Ba₂Zn₁₅In₂ (space group R-3m, #166)
functional: r2SCAN
Drude plasma frequency: 3.52 eV
root-mean-square Fermi velocity: 6.59 ×10⁵ m/s
bulk resistivity × electron mean free path: 28.7 ×10⁻¹⁶ Ω m²
minimum unscreened plasma frequency: 3.44 eV
maximum plasma frequency: 3.66 eV
resistivity scaling figure of merit ρλ for the best axis: 27.1 ×10⁻¹⁶ Ω m²